According to HSE06 hybrid DFT, copper in an interstitial position (Cu_i) in C (space group Fd-3m) has a zero phonon line (hole capture at charge 0) of 3.35 eV, a relaxation energy (hole capture at charge 0) of 0.42 eV, a mean phonon energy (hole capture at charge 0) of 81 meV, a classical barrier to nonradiative capture (hole capture at charge 0) of 5.19 eV, an emission peak if radiative (hole capture at charge 0) of 2.94 eV and an emission width at 300 K (hole capture at charge 0) of 0.45 eV. At the r2SCAN with HSE06 band edges level, F vacancy in Lu(SeO3)F (space group P21/m) (remark: further charges may be stable) shows a zero phonon line (hole capture at charge 0) of 3.99 eV, a mean phonon energy (hole capture at charge 0) of 37 meV and an emission peak if radiative (hole capture at charge 0) of 2.71 eV. At the r2SCAN+rVV10 with HSE06 band edges level, an oxygen atom occupying an antimony lattice site (O_Sb) in Ba4TiSb4 (space group P4_2/nmc) shows a zero phonon line (hole capture at charge 0) of 0.93 eV, a relaxation energy (hole capture at charge 0) of 0.13 eV, a mean phonon energy (hole capture at charge 0) of 21 meV, a lower bound on the Huang Rhys factor (hole capture at charge 0) of 5.9, a classical barrier to nonradiative capture (hole capture at charge 0) of 1.29 eV and an emission peak if radiative (hole capture at charge 0) of 0.81 eV. According to r2SCAN+rVV10 with HSE06 band edges, Mo on Se's site in 2H-MoSe2 (space group P63/mmc) has a zero phonon line (electron capture at charge +1) of 1.09 eV, a relaxation energy (electron capture at charge +1) of 0.08 eV, an emission peak if radiative (electron capture at charge +1) of 1.01 eV and an emission width at 300 K (electron capture at charge +1) of 0.15 eV. According to r2SCAN with HSE06 band edges, a nitrogen monovacancy (V_N) in Y2(CN2)3 (space group R-3c) has a zero phonon line (hole capture at charge 0) of 3.79 eV, a relaxation energy (hole capture at charge 0) of 1.02 eV, a mean phonon energy (hole capture at charge 0) of 104 meV, a classical barrier to nonradiative capture (hole capture at charge 0) of 1.90 eV, an emission peak if radiative (hole capture at charge 0) of 2.78 eV and an emission width at 300 K (hole capture at charge 0) of 0.78 eV. According to r2SCAN with HSE06 band edges, a phosphorus atom occupying a zirconium lattice site (P_Zr) in ordered Hf0.5Zr0.5O2 (space group Cmmm) has a zero phonon line (hole capture at charge -1) of 2.99 eV, a relaxation energy (hole capture at charge -1) of 1.37 eV, a mean phonon energy (hole capture at charge -1) of 73 meV, a lower bound on the Huang Rhys factor (hole capture at charge -1) of 18.8, a classical barrier to nonradiative capture (hole capture at charge -1) of 0.47 eV and an emission peak if radiative (hole capture at charge -1) of 1.61 eV. According to r2SCAN with HSE06 band edges, an aluminum atom occupying a titanium lattice site (Al_Ti) in Cs3LiTi7O16 (space group P1) (Wyck. 1a, frac. coords. 0.2 0.1 0.62) has a zero phonon line (electron capture at charge 0) of 3.51 eV, a relaxation energy (electron capture at charge 0) of 1.37 eV, a mean phonon energy (electron capture at charge 0) of 58 meV, a lower bound on the Huang Rhys factor (electron capture at charge 0) of 23.8, a classical barrier to nonradiative capture (electron capture at charge 0) of 0.83 eV and an emission peak if radiative (electron capture at charge 0) of 2.14 eV. At the r2SCAN with HSE06 band edges level, a calcium monovacancy (V_Ca) in CaIn2O4 (space group Fd-3m) shows a zero phonon line (electron capture at charge -1) of 1.62 eV, a relaxation energy (electron capture at charge -1) of 0.97 eV, a mean phonon energy (electron capture at charge -1) of 50 meV, a lower bound on the Huang Rhys factor (electron capture at charge -1) of 19.5, a classical barrier to nonradiative capture (electron capture at charge -1) of 0.11 eV and an emission peak if radiative (electron capture at charge -1) of 0.65 eV. At the r2SCAN with HSE06 band edges level, a silicon monovacancy (V_Si) in Ca4SiN4 (space group P2_1/c) shows a zero phonon line (hole capture at charge +1) of 1.28 eV, a relaxation energy (hole capture at charge +1) of 0.55 eV, a mean phonon energy (hole capture at charge +1) of 52 meV and an emission peak if radiative (hole capture at charge +1) of 0.73 eV. At the r2SCAN with HSE06 band edges level, Li on Cd's site in CdSO4·H2O (space group P21/c) (remark: further charges may be stable) shows a zero phonon line (electron capture at charge 0) of 3.87 eV, a relaxation energy (electron capture at charge 0) of 1.38 eV, a mean phonon energy (electron capture at charge 0) of 113 meV, a classical barrier to nonradiative capture (electron capture at charge 0) of 1.12 eV, an emission peak if radiative (electron capture at charge 0) of 2.49 eV and an emission width at 300 K (electron capture at charge 0) of 0.94 eV. According to r2SCAN+rVV10 with HSE06 band edges, antisite antimony on the germanium sublattice (Sb_Ge) in Ba2GeSb4S10 (space group P4_2/mbc) has a zero phonon line (hole capture at charge -1) of 1.05 eV, a relaxation energy (hole capture at charge -1) of 0.50 eV, a mean phonon energy (hole capture at charge -1) of 25 meV, a lower bound on the Huang Rhys factor (hole capture at charge -1) of 20.0, a classical barrier to nonradiative capture (hole capture at charge -1) of 0.15 eV and an emission peak if radiative (hole capture at charge -1) of 0.55 eV. At the r2SCAN+rVV10 with HSE06 band edges level, antisite arsenic on the indium sublattice (As_In) in ordered InAs0.75P0.25 (space group P-43m) shows a zero phonon line (electron capture at charge +2) of 0.37 eV, a relaxation energy (electron capture at charge +2) of 0.20 eV, a mean phonon energy (electron capture at charge +2) of 26 meV, a lower bound on the Huang Rhys factor (electron capture at charge +2) of 7.8 and a classical barrier to nonradiative capture (electron capture at charge +2) of 0.04 eV. At the r2SCAN with HSE06 band edges level, a carbon atom occupying an oxygen lattice site (C_O) in KSnO(PO4) (space group Pna2_1) (Wyck. 4a, frac. coords. 0.11 0.82 0.53) shows a zero phonon line (electron capture at charge +2) of 3.27 eV, a relaxation energy (electron capture at charge +2) of 1.51 eV, a mean phonon energy (electron capture at charge +2) of 109 meV, a classical barrier to nonradiative capture (electron capture at charge +2) of 0.51 eV, an emission peak if radiative (electron capture at charge +2) of 1.76 eV and an emission width at 300 K (electron capture at charge +2) of 0.97 eV. According to r2SCAN with HSE06 band edges, hydrogen in an interstitial position (H_i) in SrVO2(SeO3)F (space group Pbca) (remark: further charges may be stable) has a zero phonon line (hole capture at charge 0) of 2.44 eV, a relaxation energy (hole capture at charge 0) of 0.80 eV, a mean phonon energy (hole capture at charge 0) of 91 meV, a lower bound on the Huang Rhys factor (hole capture at charge 0) of 8.8, a classical barrier to nonradiative capture (hole capture at charge 0) of 0.83 eV and an emission peak if radiative (hole capture at charge 0) of 1.64 eV. At the r2SCAN+rVV10 with HSE06 band edges level, a fluorine atom occupying a selenium lattice site (F_Se) in ordered Mg0.75Hg0.25Se (space group P-43m) shows a zero phonon line (hole capture at charge -1) of 1.36 eV, a relaxation energy (hole capture at charge -1) of 0.73 eV, a mean phonon energy (hole capture at charge -1) of 18 meV, a classical barrier to nonradiative capture (hole capture at charge -1) of 0.13 eV, an emission peak if radiative (hole capture at charge -1) of 0.63 eV and an emission width at 300 K (hole capture at charge -1) of 0.47 eV. At the r2SCAN with HSE06 band edges level, Na on Si's site in 3C-SiC (space group F-43m) (remark: further charges may be stable) shows a zero phonon line (hole capture at charge -1) of 1.82 eV, a relaxation energy (hole capture at charge -1) of 0.39 eV, a mean phonon energy (hole capture at charge -1) of 75 meV, a lower bound on the Huang Rhys factor (hole capture at charge -1) of 5.2, a classical barrier to nonradiative capture (hole capture at charge -1) of 1.29 eV and an emission peak if radiative (hole capture at charge -1) of 1.42 eV. According to r2SCAN+rVV10 with HSE06 band edges, a selenium monovacancy (V_Se) in Ba2AsSe3Br (space group Pnma) (8d site (0.21, 0.0, 0.42)) (remark: further charges may be stable) has a zero phonon line (electron capture at charge +1) of 1.67 eV, a relaxation energy (electron capture at charge +1) of 0.52 eV, a mean phonon energy (electron capture at charge +1) of 19 meV, a lower bound on the Huang Rhys factor (electron capture at charge +1) of 27.7, a classical barrier to nonradiative capture (electron capture at charge +1) of 0.63 eV and an emission peak if radiative (electron capture at charge +1) of 1.15 eV. According to r2SCAN with HSE06 band edges, a lithium atom occupying a zinc lattice site (Li_Zn) in melilite-type Sr2ZnSi2O7 (remark: further charges may be stable) has a zero phonon line (electron capture at charge 0) of 4.39 eV, a relaxation energy (electron capture at charge 0) of 1.69 eV, a mean phonon energy (electron capture at charge 0) of 64 meV, a lower bound on the Huang Rhys factor (electron capture at charge 0) of 26.5, a classical barrier to nonradiative capture (electron capture at charge 0) of 1.07 eV and an emission peak if radiative (electron capture at charge 0) of 2.70 eV. According to DD-RSH-CAM, P vacancy in zinc-blende GaP (space group F-43m) (remark: further charges may be stable) has a zero phonon line (hole capture at charge 0) of 1.35 eV, a relaxation energy (hole capture at charge 0) of 0.36 eV, a mean phonon energy (hole capture at charge 0) of 20 meV, a lower bound on the Huang Rhys factor (hole capture at charge 0) of 17.8, a classical barrier to nonradiative capture (hole capture at charge 0) of 0.67 eV and an emission peak if radiative (hole capture at charge 0) of 0.99 eV. At the r2SCAN with HSE06 band edges level, a magnesium monovacancy (V_Mg) in ordered Mg0.8Hg0.2S (space group R3m) (Wyck. 3a, frac. coords. 0 0 0) shows a zero phonon line (electron capture at charge -1) of 1.11 eV, a relaxation energy (electron capture at charge -1) of 0.64 eV, a mean phonon energy (electron capture at charge -1) of 35 meV, a lower bound on the Huang Rhys factor (electron capture at charge -1) of 18.2, a classical barrier to nonradiative capture (electron capture at charge -1) of 0.09 eV and an emission peak if radiative (electron capture at charge -1) of 0.47 eV. At the r2SCAN+rVV10 with HSE06 band edges level, a fluorine atom occupying a sulfur lattice site (F_S) in alpha-SnS (remark: further charges may be stable) shows a zero phonon line (hole capture at charge -1) of 0.91 eV, a relaxation energy (hole capture at charge -1) of 0.36 eV, a mean phonon energy (hole capture at charge -1) of 15 meV, a classical barrier to nonradiative capture (hole capture at charge -1) of 0.21 eV, an emission peak if radiative (hole capture at charge -1) of 0.55 eV and an emission width at 300 K (hole capture at charge -1) of 0.33 eV. According to HSE06 hybrid DFT, a copper atom occupying a magnesium lattice site (Cu_Mg) in MgO has a zero phonon line (hole capture at charge -1) of 3.80 eV, a relaxation energy (hole capture at charge -1) of 1.41 eV, a mean phonon energy (hole capture at charge -1) of 70 meV, a lower bound on the Huang Rhys factor (hole capture at charge -1) of 20.1, a classical barrier to nonradiative capture (hole capture at charge -1) of 1.02 eV and an emission peak if radiative (hole capture at charge -1) of 2.39 eV. According to r2SCAN+rVV10 with HSE06 band edges, antisite tellurium on the molybdenum sublattice (Te_Mo) in 3R-MoTe2 (space group R3m) (remark: further charges may be stable) has a zero phonon line (electron capture at charge 0) of 0.67 eV, a relaxation energy (electron capture at charge 0) of 0.05 eV, an emission peak if radiative (electron capture at charge 0) of 0.62 eV and an emission width at 300 K (electron capture at charge 0) of 0.12 eV. According to r2SCAN with HSE06 band edges, an oxygen monovacancy (V_O) in Sr3Sc2O6 (space group I4/mmm) (at (x, y, z) = (0, 0.5, 0.08), Wyckoff 8g) (remark: further charges may be stable) has a zero phonon line (hole capture at charge +1) of 2.88 eV, a relaxation energy (hole capture at charge +1) of 1.16 eV, a mean phonon energy (hole capture at charge +1) of 53 meV, a lower bound on the Huang Rhys factor (hole capture at charge +1) of 21.8, a classical barrier to nonradiative capture (hole capture at charge +1) of 0.63 eV and an emission peak if radiative (hole capture at charge +1) of 1.72 eV.